- triclinic CuZn2P2O8 (space group P-1): GAM (remark: other calculations of this phase find no net moment) total magnetic moment 1.00 μB per formula unit
- hexagonal Mg3B4 (space group P6/mmm): r²SCAN total magnetic moment 0.00 μB per formula unit
- monoclinic Cu2TiTe3 (space group C2/m): r2SCAN+rVV10 total magnetic moment 0.00 μB per formula unit
- orthorhombic La2Sb3O9H3 (space group Pnma): r²SCAN total magnetic moment 0.00 μB per formula unit
- tetragonal MgSiSb2 (space group I-42d): r²SCAN total magnetic moment 0.00 μB per formula unit
- orthorhombic Sc2ZnS (space group Cmcm): r²SCAN total magnetic moment 0.00 μB per formula unit
- Dy2MgTiO6 (space group P21/c): r²SCAN (remark: 4f moments left out) total magnetic moment 0.00 μB per formula unit
- orthorhombic BaFeN3 (space group Cmcm): r²SCAN total magnetic moment 0.00 μB per formula unit